compound  space group  case  method  remark  result
orthorhombic strontium gadolinium oxide SrGd₂O₄  Pnma, orthorhombic  Gd 3d5/2 XPS peak  DFT-HSE06  -  core-level binding energy referenced to the VBM 1176.71 eV
hexagonal La₂O₃  P3̄m1, trigonal  complex formed by an Y-on-La substitution and an Y-on-La substitution  DFT-HSE06  shallow levels aren't counted  highest stable charge state 1 e; min. stable charge state -1 e
BeO(0001)A (P6₃mc) deposited on LaGaO₃(110) (Pnma)  -  -  r2SCAN+rVV10  -  work of interfacial separation 2.60 J/m²; d_min (film–substrate) 1.51 angstrom; interface dipole -0.847 eV
AuPClF3  Pnma  -  r2SCAN+rVV10  -  elastic constant C44 7.7 GPa; elastic constant C55 6.9 GPa; elastic constant C66 9.6 GPa
monoclinic VSb₂Se₄  C2/m, monoclinic  temp. 300 K  r2SCAN+rVV10  -  third-order force as a percentage of the second-order force for classical thermal displacements 21; percentage of the inverse lifetime of heat-carrying phonons due to four-phonon collisions 6; percent of lattice heat conduction due to interband phonon tunneling 6
Na9ScMo6O24  R-3  -  DFT-r2SCAN  -  electron band mass 22.00 m_0
Zn2SnSiAs4  I-4  -  HSE06 + SOC  -  intrinsic conductivity per unit relaxation time (σ/τ) at T = 900 K 0.0013 ×10¹⁸ per Ω m s
tetragonal calcium magnesium germanide CaMgGe  P4/nmm, tetragonal  -  DFT-r2SCAN  -  softest optical mode frequency at q = 0 (negative if unstable) 113.1 cm⁻¹
SrCa3Pt  Cmmm  -  DFT-r2SCAN  -  ρλ along the worst axis 36.7 ×10⁻¹⁶ Ω m²
Li₂S(111) (Fm3̄m)/Al₂TiO₅(010) (Cmcm) stack  -  -  r2SCAN+rVV10 with HSE06 band edges  -  valence band offset ΔE_v (positive if lower in Al₂TiO₅) 3.58 eV; conduction band offset ΔE_c (positive if lower in Al₂TiO₅) 3.18 eV
cubic lutetium ruthenium germanide Lu₄Ru₇Ge₆  Im3̄m, cubic  -  DFT-r2SCAN  -  electric field gradient (EFG) V_zz at lutetium nuclei 26.6 ×10²¹ V/m²; asymmetry parameter of the electric field gradient at Lu 0.00; Lu quadrupolar coupling constant C_Q (absolute value) 2246 MHz; Lu NQR frequency ν_NQR (highest line) 481 MHz; electric field gradient (EFG) V_zz at germanium nuclei 2.56 ×10²¹ V/m²; asymmetry parameter of the electric field gradient at Ge 0.00
tetragonal intermetallic ThZn₃Ga  I4mm, tetragonal  -  DFT-r2SCAN  -  volume-normalized absorption cross section of a small nanosphere in water (400–700 nm) 12 μm²/μm³; volume-normalized absorption cross section of a small nanosphere in water (700–1350 nm) 4.4 μm²/μm³
rhombohedral GaCdAsS  R3m, rhombohedral  -  PET-MAD-S 1.6 (machine-learned potential)  -  volume per atom 24.0 Å^3/atom
monoclinic Sr₆P₂NCl₃  C2/m, monoclinic  -  r2SCAN+rVV10  -  electric field gradient (EFG) V_zz at phosphorus nuclei 1.76 ×10²¹ V/m²; asymmetry parameter of the electric field gradient at P 0.00; electric field gradient (EFG) V_zz at nitrogen nuclei 1.18 ×10²¹ V/m²; asymmetry parameter of the electric field gradient at N 0.17; N quadrupolar coupling constant C_Q (absolute value) 0.583 MHz; N NQR frequency ν_NQR (highest line) 0.462 MHz
Sn4PSe3  I4/mmm  -  r2SCAN+rVV10  -  shear modulus 27.3 GPa; elastic modulus (E) 71.3 GPa; negative ratio of transverse to axial strain 0.30; density ρ 6.10 g/cm^3; inverse volume compressibility 60.4 GPa; elastic anisotropy index Aᵁ 2.1
tetragonal Sr₂NF  I4₁/amd, tetragonal  -  DFT-r2SCAN  -  electron density-of-states effective mass 0.34 m_0; N_c at 300 K 4.9e+18 cm⁻³; gap to the next-higher conduction band 0.27 eV; valence-band hole effective mass 1.1 m_0; density of states effective mass of holes 2.9 m_0; N_v at 300 K 1.2e+20 cm⁻³
tetragonal CaZnC₂O₆  P4̄n2, tetragonal  -  PBEsol, at the ground state's structure  -  estimated depth of the Ce³⁺ 5d level below the conduction band edge 0.80 eV
triclinic manganese indium fluoride MnInF₆  P1̄, triclinic  -  r2SCAN+U  -  volume per atom 13.5 Å^3/atom
monoclinic Y₆As₂Te₃S  C2/m, monoclinic  -  r2SCAN+rVV10  metallic, and in good metals electrons carry most of the heat  B/G 1.61; longitudinal wave speed c_L 4.90 km s⁻¹; shear wave velocity 2.86 km s⁻¹; Debye sound velocity v_D 3.17 km s⁻¹; θ_D 318 K; minimum lattice thermal conductivity 0.67 W m⁻¹ K⁻¹
aluminum replacing silicon at the interface of C54 TiSi₂(311) on Si(111)  -  at a coverage of 1.3 × 10¹⁴ atoms cm⁻²  DFT-HSE06  the contact is strongly strained; an idealized interface; the same calculation in r2SCAN failed its lab check  substitutional impurity energy in the bulk of the silicon, referenced to the principal interfacial site 1.55 eV; energy difference ΔE (substitutional site in the 3rd Si atomic plane minus main interfacial site) 0.77 eV; ΔE vs. main interface site (Si site, atomic layer 1 of Si) 0.00 eV; E_bulk − E_interface for a substitutional dopant on the Si site of C54-TiSi₂, with E_interface taken at the main interface site 0.55 eV
trigonal intermetallic Zn₃Ga₄Al₂  P3m1, trigonal  -  DFT-r2SCAN  -  density ρ 5.90 g/cm^3
trigonal NiSbAsO₆  P3̄1c, trigonal  -  r2SCAN+U shifted to the HSE06 gap  -  photon energy hν at the 1 per micron onset of direct absorption 4.42 eV; calculated excess of the optical onset over the energy gap 0.43 eV; photon energy hν at the 10 per micron onset of direct absorption 5.24 eV; α_dir(589 nm) 0.00 per μm; η_max of an ideal 0.5 μm thick solar cell (direct transitions only) 0.0 %
Ca3WO6  P21/c  O vacancy, site 4e at 0.17 0.18 0.45  DFT-HSE06  further charges may be stable  ZPL for capture of a valence-band hole (initial charge state +1) 3.89 eV; structural relaxation energy after a defect of charge +1 captures a hole 1.57 eV; mean phonon energy ħω for hole capture at q = +1 48 meV; HR factor S, lower limit (h⁺ capture, charge state +1) 32.5; classical hole capture barrier (q = +1) 0.85 eV; peak emission energy E_em for hole capture at charge +1 (if radiative) 2.31 eV
tetragonal intermetallic Ni₃Zn₅  I4/mmm, tetragonal  -  DFT-r2SCAN  -  volume-normalized absorption cross section of a small nanosphere in water (400–700 nm) 19 μm²/μm³; volume-normalized absorption cross section of a small nanosphere in water (700–1350 nm) 4.6 μm²/μm³
Bi4Se3S3  Pmc21  -  r2SCAN+rVV10  -  mean atoms-in-molecules (AIM) charge on Bi 1.24 e; mean atoms-in-molecules (AIM) charge on Se -0.76 e; mean atoms-in-molecules (AIM) charge on S -0.90 e
CdHg3STe3  R3m  -  MS0  -  E_form -0.27 eV/atom
triclinic cerium hafnium oxide CeHf₃O₈  P1, triclinic  -  DFT-r2SCAN  -  Δa/a_0 in percent at a ΔV/V_0 of 1% 0.29; per cent change in b-axis length for a unit-cell volume change of 1 per cent 0.34; percentage change in lattice constant c for a volume change of 1% 0.37
monoclinic Cd₅GeCl₁₂  C2/m, monoclinic  -  DFT-HSE06  -  calculated electronic band gap E_g with SOC included 3.97 eV
rhombohedral silver rhodium sulfide AgRhS₂(101̄7) surface  R3m, rhombohedral  -  r2SCAN+rVV10  may be polar  E_surf 0.97 J/m²
triclinic Ge₈Se₇S  P1̄, triclinic  temperature: 300, mass of: S, mass: 79.0  Boltzmann equation in r2SCAN+rVV10, with S's mass set to 79  -  r2SCAN BTE 4ph share of heat-carrying phonon scattering at T = 300 K with mass substitution on one element 10.0 %; mean free path above which phonons carry half of the heat at 300 K (Boltzmann transport equation, r²SCAN, altered mass for one element) 28.2 nm; BTE-calculated LTC along the a axis at 300 K using r2SCAN with one element assigned a different mass 6.61 W m⁻¹ K⁻¹; b-direction κ_ph at 300 K from the Peierls–Boltzmann equation at the r²SCAN level, with one element assigned a different atomic mass 6.49 W m⁻¹ K⁻¹; κ_L along c at 300 K (r2SCAN BTE, mass of one atomic species changed) 2.11 W m⁻¹ K⁻¹
monoclinic magnesium lead tin selenide MgPb₂SnSe₄  C2/m, monoclinic  at a pressure of 1 GPa  PET-OMat-S (machine-learned potential)  -  softest optical mode frequency at q = 0 (negative if unstable) 45.69 cm⁻¹
monoclinic Si₂SeS₂  Cc, monoclinic  constrained to the Ge₂SeS₂ lattice  DFT-PBEsol  -  softest optical mode frequency at q = 0 (negative if unstable) 31.40 cm⁻¹; ε_∞ (isotropic average) 5.458; isotropically averaged refractive index n(λ → ∞) 2.336